Simulation summary

crystal	space group	case	method	remark	result
CuBiSF₂	Cmcm	-	HSEsol	-	calculated energy gap 3.0 eV
Au₃In/SiGe(110)	-	-	r2SCAN with HSE06 band edges	this method failed its lab check	n-type Schottky barrier 0.85 eV; p-type Schottky barrier 0.19 eV
bilayer with ZnPS₃ on top of GaGeTe	-	-	HSE06 with r2SCAN's spin-orbit shift	-	calculated band gap E_g of GaGeTe 1.58 eV; calculated band gap E_g of ZnPS₃ 3.43 eV
ZnAgCu	I4mm	-	DFT-HSE06	-	heat of formation 0.0 eV/atom
Cu3Au-type VIr₃	-	-	BEEF-vdW	-	density of states within about 0.4 eV of the Fermi energy 0.719 states/eV per atom
Sr₂Mg₃Al	R-3m	-	DFT-r2SCAN	-	ρ × λ (worst axis) 17.1 ×10⁻¹⁶ Ω m²
VO₂(110) surface	Pca2₁	outermost layer O, subsurface V, from the bulk band edges	r2SCAN+U	-	valence band maximum below the vacuum level 5.6 eV
La2Ni4ZnAs3	P-4m2	-	DFT-r2SCAN	-	volume 17 A^3/atom
ordered Hf₀.₇₅Ti₀.₂₅N	R-3m	-	DFT-HSE06	-	calculated energy gap 0.0 eV
C₄H₁₄Li₂O₁₂P₄	C2/c	p-type carriers	r2SCAN+SOC	-	thermoelectric power (TEP) at 300 K with doping of 1e+18 per cubic centimetre 677 μV K⁻¹; thermoelectric power (TEP) at 300 K with doping of 1e+19 per cubic centimetre 480 μV K⁻¹; thermoelectric power (TEP) at 300 K with doping of 1e+20 per cubic centimetre 290 μV K⁻¹; thermoelectric power (TEP) at 300 K with doping of 1e+21 per cubic centimetre 138 μV K⁻¹
amorphous Si37B27Al24Zn12 oxide	-	-	r2SCAN with HSE06's shift	a learned potential made the glass	calculated Tauc band gap 5.656 eV; refractive index at 633 nm 1.545
Y₂Pt₆GaB	R-3m	-	DFT-r2SCAN	-	plasma energy ħω_p 2.96 eV; Fermi velocity v_F (rms) 5.65 ×10⁵ m/s; ρλ 33.6 ×10⁻¹⁶ Ω m²; lowest free-carrier plasma energy 2.77 eV; maximum plasma frequency 3.31 eV; electrical resistivity times electron mean free path (ρ·λ) for transport along the best axis 28.7 ×10⁻¹⁶ Ω m²
CaMg₂F₆	P4₂/mnm	-	DFT-r2SCAN	-	calculated energy gap 7.8 eV
CaFeF₅(10-4) surface	P2₁/c	-	DFT-r2SCAN	-	E_surf 0.5 J m-2
PuNi4Cd	F-43m	-	DFT-r2SCAN	-	absorption cross section per particle volume (C_abs/V) for a small sphere immersed in water, 400 to 700 nm 17 μm²/μm³; absorption cross section per particle volume (C_abs/V) for a small sphere immersed in water, 700 to 1350 nm 4.4 μm²/μm³
SrY₆OsBr₁₂	R-3	-	r2SCAN+rVV10	-	number of electrons in occupied 4d states per Y atom 1.8; Y 4d-band center vs. E_F (occupied states) -3.39 eV; number of electrons in occupied 5d states per Os atom 7.0; Os 5d-band center vs. E_F (occupied states) -2.45 eV; number of electrons in occupied 4p states per Br atom 5.4; Br 4p-band center vs. E_F (occupied states) -5.21 eV